CrRh3 (Pm-3m, no. 221) was studied in SevenNet-0 (machine-learned potential), where its unit cell volume (4 atoms) equals 55.28 Å³ and its volume per atom equals 13.82 Å³. Within PBEsol, GaAl4As4Sb (Imm2) is found to have a volume of the unit cell (20 atoms) of 480.0 Å³ and a volume per atom of 24.00 Å³. Within optB86b-vdW, CeCu2Si2 (I4/mmm) is found to have a unit cell volume (10 atoms) of 162.1 Å³. Within SevenNet-0+D3(BJ) (machine-learned potential), In2Ga3AlAs6 (P3m1) is found to have a unit cell volume of 296.4 Å³ and a number of atoms in the cell of 12. Within r2SCAN, Fe12ZnInGe2 (I4/mmm, no. 139) is found to have a unit cell volume (32 atoms) of 401.1 Å³. BaScCo3 (P4/nmm) was studied in r2SCAN, where its volume of the unit cell (10 atoms) equals 236.1 Å³. Within PBEsol+D3(BJ), Cd2GaBiO6 (R3, no. 146) is found to have a unit cell volume (hexagonal axes, 30 atoms) of 369.0 Å³. Within r2SCAN, Pd12Ag6Se (R-3, no. 148) is found to have a unit cell volume (hexagonal axes, 57 atoms) of 895.5 Å³.